Simulation summary

[DFT-r2SCAN] LiLaAl2 (No. 63): mean atomic volume = 24.5 Å³ per atom